Simulation summary

When Ge2Pt2SeTe (P21, no. 4) (+2% strain applied along the [010] axis) is calculated with HSE06, the first-shell Te bond distance (max.) is 2.655 Å and the mean transverse strain ε_trans is -0.383 %.